DFT results

orthorhombic Y₂Ru (Pnma) by DFT-r2SCAN → unit cell volume (Z = 4) 289.0 Å³, volume per atom 24.08 Å³
monoclinic In₂AlSb₃ (Cm) by DFT (LDA) → volume of the unit cell (Z = 2) 300.5 Å³
β-FeB by LAK → unit cell volume (8 atoms) 70.80 Å³
tetragonal Cu₂AuZn (P4/nmm) by DFT-r2SCAN → conventional cell volume 107.8 Å³, number of formula units Z 2, volume per atom 13.47 Å³
tetragonal WCu (P4/nmm) by MS2 → cell volume (4 atoms) 54.60 Å³
UCdO4 (Cmmm) by DFT-r2SCAN → conventional cell volume 171.0 Å³, number of atoms in the cell 12
orthorhombic Sc₄Nb₃Se (Cmmm) by HISS → unit-cell volume 338.1 Å³, number of formula units Z 2
monoclinic Zr₂Ni₇ (C2/m) by DFT-r2SCAN → unit-cell volume 227.3 Å³, number of formula units Z 2, volume per atom 12.63 Å³
monoclinic Ca₂CoNbO₆ (P2₁/c) by r2SCAN+U → unit cell volume 220.4 Å³, number of formula units Z 2
orthorhombic Mo₂RuB₂ (Immm) by DFT-r2SCAN → cell volume (10 atoms) 111.2 Å³
rhombohedral Bi₂S₂Se (R-3m) by r2SCAN+D3(BJ) → volume of the conventional unit cell (hexagonal axes) 406.3 Å³, number of formula units Z 3
orthorhombic Y₃Pt (Pnma) by DFT-r2SCAN → unit-cell volume (16 atoms) 448.5 Å³
orthorhombic Sn₂ZrGeO₈ (Pmm2) by DFT-PBE → unit cell volume (Z = 1) 138.0 Å³
BaMgBiF (P4/nmm) by DFT-HSE06 → unit cell volume 216.0 Å³, number of atoms in the cell 8, volume per atom 27.00 Å³
Ga3AlAs2Sb2 (R3m) by DFT (LDA) → unit cell volume (hexagonal axes) 603.1 Å³, number of formula units Z 3
rhombohedral MoSi₇C₈ (R3m) by DFT-PBEsol → unit cell volume (hexagonal axes) 509.6 Å³, number of formula units Z 3
orthorhombic Bi₂TaSbO₈ (Immm) by DFT-r2SCAN → conventional cell volume 341.9 Å³, number of atoms in the cell 24, volume per atom 14.24 Å³
MgNi4Cd2Sn (P4/mmm) by DFT-PBEsol → cell volume 114.2 Å³, number of formula units Z 1
Ba3SrNb2O9 (P-3m1) by r2SCAN+D3(BJ) → cell volume 232.1 Å³, number of formula units Z 1
monoclinic Na₅Fe₃O₈ (C2/m) by r2SCAN+U → cell volume 340.2 Å³, number of atoms in the cell 32, volume per atom 10.63 Å³
hexagonal close-packed Y by DFT-PBEsol → volume of the conventional unit cell (2 atoms) 62.54 Å³, volume per atom 31.27 Å³
Au4Cu3Ga (Fmmm) by SevenNet-l3i5 (machine-learned potential) (remark: doubtful: it relaxed to a cell whose proportions differ from the given one's by over 8%) → unit cell volume (32 atoms) 495.7 Å³, volume per atom 15.49 Å³
tetragonal MnCdAl₂ (I4/mmm) by DFT-r2SCAN → unit cell volume 130.3 Å³, number of formula units Z 2
monoclinic Sc₄Zr₅W₂C₈ (C2/m) by DFT-r2SCAN → volume of the unit cell 589.4 Å³, number of atoms in the cell 38